A neutral O vacancy in BaO (rock-salt, charge 0) was studied in r²SCAN (remark: this method missed its lab check), where its energy of formation taking half the total energy of an isolated O2 molecule as the reference equals 6.42 eV.

Within r²SCAN+U, hexagonal YCoMnF7 (space group P63mc, no. 186) is found to have a net magnetic moment μ of 0.2 μB/atom.

Within r²SCAN+rVV10, monoclinic ZnMnGa4Se8 (space group C2, no. 5) is found to have a cv at 298 K of 0.319 J/(g K).

Within r²SCAN with HSE06 band edges, Al on Mg's site in Cu2MgSnSe4 (space group I-4) (in the growth that favours it most) is found to have a defect formation energy at mid-gap of 0.11 eV.

Within r²SCAN, monoclinic Au2AlSn (space group P21/m, no. 11) is found to have a CIELAB lightness L* of 89, a CIELAB red-green coordinate a* of 0.00, a color parameter b* of 1 and a C* of 1.

Within r²SCAN with HSE06 band edges, C substituting for N (C_N) in monoclinic GaAl2N3 (space group Cm, no. 8) (on the 2a site, fractional coordinates 0.85, 0, 0.82) is found to have a ZPL position for electron capture by a center of charge 0 of 3.05 eV, a dFC (electron capture, initial charge state 0) of 0.60 eV, a mean energy of the phonons coupled to electron capture by a center of charge 0 of 73 meV, a Huang–Rhys factor (lower bound) for electron capture in the 0 charge state of 8.2, a classical electron capture barrier for charge state 0 of 2.52 eV and a peak emission energy Eem for electron capture at charge 0 (if radiative) of 2.45 eV.

Within r²SCAN, tetragonal Ba2Zn3InAl4 (space group P-4m2, no. 115) is found to have a 5d-projected local density of states at the Fermi level per eV per barium atom of 0.54, a 3d-projected local density of states at the Fermi level per eV per zinc atom of 0.012, a 5s-projected local density of states at the Fermi level per eV per indium atom of 0.031, a 5p-projected local density of states at the Fermi level per eV per indium atom of 0.24 and a 3p-projected local density of states at the Fermi level per eV per aluminum atom of 0.44.

Within PBEsol, cubic NiIr7 (space group Fm-3m, no. 225) is found to have a transport EPC parameter in the minority spin channel of 0.54.

tetragonal W2Mn5SiB2 (space group P4/mbm, no. 127) was studied in r²SCAN, where its mean W Bader volume equals 13.9 Å3, its mean Mn Bader volume equals 9.9 Å3, its mean Si Bader volume equals 12.2 Å3 and its mean B Bader volume equals 8.3 Å3.

trigonal CrRhAsO6 (space group P-31c, no. 163) was studied in r²SCAN+U, where its log-log slope of magnetic moment versus volume equals 0.52 and its bulk modulus −V(∂P/∂V) equals 229 GPa.

hexagonal CdSnS2 (space group P63mc, no. 186) was studied in SevenNet-l3i5 (machine-learned potential), where its mean atomic volume equals 27 Å³/atom.

rhombohedral SrBiFeNbO6 (space group R3, no. 146) was studied in PBEsol (remark: doubtful: the cell is unstable against strain in DFT), where its bulk elastic modulus equals 106 GPa.

Within r²SCAN+rVV10, orthorhombic Li3VSe2S2 (space group Cmm2, no. 35) is found to have an effective mass of electrons along the crystallographic a axis of 2.5 m₀, an electron effective mass along [001] of 2.5 m₀ and a me*[010] of 2.6 m₀.

monoclinic SrSn3O2F10 (space group C2/m, no. 12) was studied in r²SCAN, where its bulk elastic modulus equals 56 GPa.

Within r²SCAN, Cu3Ag2Al8 (space group Cmmm) is found to have a real relative permittivity (n² − k²) at 633 nm of 13 and an imaginary part of the dielectric function at 633 nm of 23.

Within r²SCAN+U, orthorhombic MnTi2O5 (space group Cmcm, no. 63) is found to have a cv at 298 K of 0.655 J/(g K).